DFT results

With r²SCAN+rVV10, we obtain for Cs2Cu2USe4 (C2/m) a mean atomic volume of 27.5 Å³/atom.

With r²SCAN, we obtain for Ti5GaSb3 (P63/mcm) a reflectance at 450 nm of 44 %, a reflectance at 550 nm of 47 %, a reflectance at 633 nm of 51 % and a reflectance at 650 nm of 52 %.

Calculations on MgZr4InC2 (P-6m2) with r²SCAN yield a 11 component of the elastic stiffness tensor in Voigt notation of 241 GPa, a 12 component of the elastic stiffness tensor in Voigt notation of 63.0 GPa, a 13 component of the elastic stiffness tensor in Voigt notation of 43.7 GPa, a 33 component of the elastic stiffness tensor in Voigt notation of 190 GPa and a 44 component of the elastic stiffness tensor in Voigt notation of -0.6 GPa.

With r²SCAN, we obtain for Ba2H3Br (P-3m1) a thermal expansion coefficient along the a axis at 300 K of 19.7 ppm/K, an αb (300 K) of 19.7 ppm/K and an αc(300 K) of 32.0 ppm/K.

With r²SCAN, we obtain for Rh3Pd2 (R-3m) a formation energy per atom of 0.03 eV per atom.

Calculations on RaC2O4·H2O (C2/m) with r²SCAN yield a ⟨q_Bader⟩(Ra) of 1.74 e, a ⟨q_Bader⟩(H) of 0.63 e, a ⟨q_Bader⟩(C) of 1.73 e and a ⟨q_Bader⟩(O) of -1.29 e.

With PBEsol, we obtain for ScInY2N4 (C2/m) (remark: without LO-TO splitting) a highest phonon wavenumber at q = 0 (without LO–TO splitting) of 569 cm-1.

Calculations on Cu5NiS4 (Pmmn) with r²SCAN yield a PDOS(EF) of copper 3d orbitals per eV per atom of Cu of 0.28, a PDOS(EF) of nickel 3d orbitals per eV per atom of Ni of 0.73 and a PDOS(EF) of sulfur 3p orbitals per eV per atom of S of 0.42.

Calculations on Tl3Ca2USe6 (C2/m) with r²SCAN+rVV10 yield a mean vibrational frequency of 111 cm-1, a Debye characteristic temperature from the first moment of the phonon spectrum of 212 K, a widest gap in the phonon density of states of 6 cm-1, a zero-point energy of 20.6 meV atom⁻¹ and a specific heat at constant volume at 298 K of 0.207 J g⁻¹ K⁻¹.

Calculations on SrLaAg2Ge2 (P-3m1) with HSE06 (remark: doubtful: it relaxed to a cell whose proportions differ from the given one's by over 8%) yield a lowest zone-center optical phonon frequency (negative if imaginary) of 53.07 cm-1.

Calculations on Zr6SnSb2 (P-62m) with r²SCAN yield an interband imaginary permittivity ε″ at 3 eV of 13 and an interband imaginary permittivity ε″ at 5 eV of 7.7.

Calculations on cotunnite-type SnCl2 with r²SCAN+rVV10 shifted to the HSE06 gap yield a lowest photon energy with direct absorption coefficient α_dir ≥ 1 μm⁻¹ of 4.16 eV, a calculated excess of the optical onset over the energy gap of 0.26 eV, a lowest photon energy with direct absorption coefficient α_dir ≥ 10 μm⁻¹ of 4.40 eV, a direct-transition absorption coefficient α(589 nm) of 0.00 per μm and a maximum theoretical PV efficiency for a 0.5-micrometer-thick absorber (direct absorption only) of 0.0 %.

Calculations on Rb2PuHCl6 (P-1) with HSE06 yield a calculated band gap Eg of 3.65 eV.

Calculations on La2MgZnN (P4/mmm) (at 1.5 GPa) with SevenNet-l3i5 (machine-learned potential) (remark: without LO-TO splitting) yield a highest phonon wavenumber at q = 0 (without LO–TO splitting) of 442 cm-1.

Calculations on KNaS2 (P-62m) with r²SCAN+rVV10 shifted to the HSE06 gap yield a static refractive index n(0) of 1.83, an electronic contribution to the dielectric constant of 3.34, a refractive index n (λ = 589 nm) of 1.88, a Δn(λ → ∞) of 0.296, a birefringence (λ = 589 nm) of 0.329 and a lowest photon energy with direct absorption coefficient α_dir ≥ 1 μm⁻¹ of 4.31 eV.

Calculations on C36H16N4O2 (P-1) with HSE06 yield a calculated band gap Eg of 1.16 eV.